{"compound": "tetragonal Mg3Sc4Ru", "space_group": "P4/mmm, #123", "method": "SevenNet-0 (machine-learned potential)", "remark": "doubtful: it relaxed to a cell whose proportions differ from the given one's by over 8%", "cell volume [Å³]": 172.9, "number of atoms in the cell": 8}
{"compound": "orthorhombic AlRhCo2", "space_group": "Pmmm, #47", "method": "PBEsol", "cell volume (Z = 1) [Å³]": 47.35, "volume per atom [Å³]": 11.84}
{"compound": "WO3", "space_group": "Pm-3m", "method": "r2SCAN", "cell volume (Z = 1) [Å³]": 54.65}
{"compound": "NiV2Ge2", "space_group": "C2/m", "method": "PBEsol", "cell volume [Å³]": 269.1, "number of atoms in the cell": 20}